Computed values

Pt8Cu2Au [C2/m]
functional: r2SCAN meta-GGA
ħω_p (intraband, unscreened): 3.61 eV
minimum Drude plasma frequency over polarization directions: 3.25 eV
negative of the ratio of the real to the imaginary part of the permittivity at 633 nm: 0.83
total solar absorptance of an opaque surface: 25 %
daylight transmission at 10 nm thickness: 18 %
bandwidth of hyperbolic dispersion: 0.00 eV

LaPt2Cu [R-3m]
functional: r2SCAN meta-GGA
ħω_p (intraband, unscreened): 4.81 eV
minimum Drude plasma frequency over polarization directions: 3.61 eV
ħω of the lowest plasmon: 11.24 eV
total solar absorptance of an opaque surface: 43 %
daylight transmission at 10 nm thickness: 24 %
bandwidth of hyperbolic dispersion: 0.00 eV

rhombohedral Pt₂Pd₂Ru [R-3m]
functional: r2SCAN meta-GGA
ħω_p (intraband, unscreened): 6.24 eV
minimum Drude plasma frequency over polarization directions: 5.08 eV
negative of the ratio of the real to the imaginary part of the permittivity at 633 nm: 1.1
total solar absorptance of an opaque surface: 20 %
daylight transmission at 10 nm thickness: 15 %
bandwidth of hyperbolic dispersion: 0.00 eV

tetragonal Sn₂Sc₂La₂O [I4/mmm]
functional: r2SCAN meta-GGA
ħω_p (intraband, unscreened): 1.93 eV
minimum Drude plasma frequency over polarization directions: 1.46 eV
ħω of the lowest plasmon: 13.27 eV
total solar absorptance of an opaque surface: 56 %
daylight transmission at 10 nm thickness: 35 %
bandwidth of hyperbolic dispersion: 0.00 eV

tetragonal Ta₄SiSb₂ [I4/mcm]
functional: r2SCAN meta-GGA
ħω_p (intraband, unscreened): 3.29 eV
minimum Drude plasma frequency over polarization directions: 2.63 eV
ħω of the lowest plasmon: 20.29 eV
total solar absorptance of an opaque surface: 47 %
daylight transmission at 10 nm thickness: 19 %
bandwidth of hyperbolic dispersion: 0.00 eV

orthorhombic NbPt₂Ge [Pmma]
functional: r2SCAN meta-GGA
ħω_p (intraband, unscreened): 4.41 eV
minimum Drude plasma frequency over polarization directions: 3.47 eV
ħω of the lowest plasmon: 12.80 eV
negative of the ratio of the real to the imaginary part of the permittivity at 633 nm: 0.08
total solar absorptance of an opaque surface: 40 %
daylight transmission at 10 nm thickness: 21 %

RhPt3 [Pm-3m]
functional: r2SCAN meta-GGA
ħω_p (intraband, unscreened): 8.00 eV
negative of the ratio of the real to the imaginary part of the permittivity at 633 nm: 0.87
total solar absorptance of an opaque surface: 21 %
daylight transmission at 10 nm thickness: 14 %
interband ε_2 averaged over 800–2500 nm: 53

Ta4ZnAlC2 [P-6m2]
functional: r2SCAN meta-GGA
ħω_p (intraband, unscreened): 3.78 eV
minimum Drude plasma frequency over polarization directions: 2.75 eV
ħω of the lowest plasmon: 19.62 eV
negative of the ratio of the real to the imaginary part of the permittivity at 633 nm: 0.10
total solar absorptance of an opaque surface: 46 %
daylight transmission at 10 nm thickness: 32 %

Ca3Mg8Zn3 [Immm]
functional: r2SCAN meta-GGA
ħω_p (intraband, unscreened): 4.93 eV
minimum Drude plasma frequency over polarization directions: 4.32 eV
ħω of the lowest plasmon: 10.44 eV
negative of the ratio of the real to the imaginary part of the permittivity at 633 nm: 1.8
total solar absorptance of an opaque surface: 20 %
daylight transmission at 10 nm thickness: 35 %

monoclinic BiNiZr₃ [P2₁/m]
functional: r2SCAN meta-GGA
ħω_p (intraband, unscreened): 2.31 eV
minimum Drude plasma frequency over polarization directions: 1.77 eV
ħω of the lowest plasmon: 16.02 eV
total solar absorptance of an opaque surface: 46 %
daylight transmission at 10 nm thickness: 27 %
bandwidth of hyperbolic dispersion: 0.00 eV

rhombohedral Sn₄Sb₂P [R-3m]
functional: r2SCAN+rVV10
ħω_p (intraband, unscreened): 4.95 eV
minimum Drude plasma frequency over polarization directions: 3.66 eV
ħω of the lowest plasmon: 14.92 eV
negative of the ratio of the real to the imaginary part of the permittivity at 633 nm: 0.73
total solar absorptance of an opaque surface: 23 %
daylight transmission at 10 nm thickness: 10 %

tetragonal Rh₇Sr₂P₆ [P-42₁m]
functional: r2SCAN meta-GGA
ħω_p (intraband, unscreened): 2.32 eV
minimum Drude plasma frequency over polarization directions: 1.65 eV
ħω of the lowest plasmon: 17.79 eV
total solar absorptance of an opaque surface: 49 %
daylight transmission at 10 nm thickness: 23 %
bandwidth of hyperbolic dispersion: 0.00 eV

monoclinic AuCuSi₂ [P2/m]
functional: r2SCAN meta-GGA
ħω_p (intraband, unscreened): 4.66 eV
minimum Drude plasma frequency over polarization directions: 3.72 eV
ħω of the lowest plasmon: 16.52 eV
total solar absorptance of an opaque surface: 51 %
daylight transmission at 10 nm thickness: 30 %
bandwidth of hyperbolic dispersion: 0.00 eV

orthorhombic InAgMg₂ [Pmm2]
functional: r2SCAN meta-GGA
ħω_p (intraband, unscreened): 6.59 eV
minimum Drude plasma frequency over polarization directions: 5.95 eV
ħω of the lowest plasmon: 10.82 eV
negative of the ratio of the real to the imaginary part of the permittivity at 633 nm: 0.99
total solar absorptance of an opaque surface: 21 %
daylight transmission at 10 nm thickness: 17 %

tetragonal Ir₈Fe [I4/mmm]
functional: r2SCAN meta-GGA
ħω_p (intraband, unscreened): 5.46 eV
minimum Drude plasma frequency over polarization directions: 5.41 eV
negative of the ratio of the real to the imaginary part of the permittivity at 633 nm: 0.55
total solar absorptance of an opaque surface: 22 %
daylight transmission at 10 nm thickness: 9 %
bandwidth of hyperbolic dispersion: 0.00 eV

tetragonal Ag₇Cu₂ [I4/mmm]
functional: r2SCAN meta-GGA
ħω_p (intraband, unscreened): 8.76 eV
minimum Drude plasma frequency over polarization directions: 8.39 eV
negative of the ratio of the real to the imaginary part of the permittivity at 633 nm: 6.5
total solar absorptance of an opaque surface: 11 %
daylight transmission at 10 nm thickness: 56 %
bandwidth of hyperbolic dispersion: 0.00 eV

YbCr2Al20 [Fd-3m]
functional: r2SCAN meta-GGA
ħω_p (intraband, unscreened): 2.86 eV
ħω of the lowest plasmon: 16.63 eV
negative of the ratio of the real to the imaginary part of the permittivity at 633 nm: 0.41
total solar absorptance of an opaque surface: 28 %
daylight transmission at 10 nm thickness: 13 %
interband ε_2 averaged over 800–2500 nm: 88

rhombohedral GaPdBa₂ [R3m]
functional: r2SCAN+rVV10
ħω_p (intraband, unscreened): 2.74 eV
minimum Drude plasma frequency over polarization directions: 1.96 eV
ħω of the lowest plasmon: 5.55 eV
negative of the ratio of the real to the imaginary part of the permittivity at 633 nm: 0.87
total solar absorptance of an opaque surface: 43 %
daylight transmission at 10 nm thickness: 54 %

tetragonal AgCeSb₂ [P4/nmm]
functional: r2SCAN+rVV10
ħω_p (intraband, unscreened): 3.17 eV
total solar absorptance of an opaque surface: 48 %
daylight transmission at 10 nm thickness: 27 %
interband ε_2 averaged over 800–2500 nm: 20

orthorhombic Ir₆Mg₅Si [Immm]
functional: r2SCAN meta-GGA
ħω_p (intraband, unscreened): 6.11 eV
minimum Drude plasma frequency over polarization directions: 5.89 eV
ħω of the lowest plasmon: 19.39 eV
negative of the ratio of the real to the imaginary part of the permittivity at 633 nm: 0.05
total solar absorptance of an opaque surface: 34 %
daylight transmission at 10 nm thickness: 32 %

orthorhombic CuPdYLa [Amm2]
functional: r2SCAN meta-GGA
ħω_p (intraband, unscreened): 3.66 eV
minimum Drude plasma frequency over polarization directions: 2.95 eV
ħω of the lowest plasmon: 11.38 eV
negative of the ratio of the real to the imaginary part of the permittivity at 633 nm: 0.15
total solar absorptance of an opaque surface: 42 %
daylight transmission at 10 nm thickness: 36 %

hexagonal Al₂Ag₃Ca [P6/mmm]
functional: r2SCAN meta-GGA
ħω_p (intraband, unscreened): 5.64 eV
minimum Drude plasma frequency over polarization directions: 4.98 eV
ħω of the lowest plasmon: 9.20 eV
negative of the ratio of the real to the imaginary part of the permittivity at 633 nm: 0.43
total solar absorptance of an opaque surface: 31 %
daylight transmission at 10 nm thickness: 31 %

Mg8Ga3Ge2 [Cmmm]
functional: r2SCAN meta-GGA
ħω_p (intraband, unscreened): 2.90 eV
minimum Drude plasma frequency over polarization directions: 1.51 eV
ħω of the lowest plasmon: 12.91 eV
total solar absorptance of an opaque surface: 42 %
daylight transmission at 10 nm thickness: 14 %
bandwidth of hyperbolic dispersion: 0.22 eV

tetragonal GaPd₄Sr₂Si₃ [P-4m2]
functional: r2SCAN meta-GGA
ħω_p (intraband, unscreened): 4.81 eV
minimum Drude plasma frequency over polarization directions: 3.73 eV
ħω of the lowest plasmon: 13.13 eV
negative of the ratio of the real to the imaginary part of the permittivity at 633 nm: 0.93
total solar absorptance of an opaque surface: 30 %
daylight transmission at 10 nm thickness: 40 %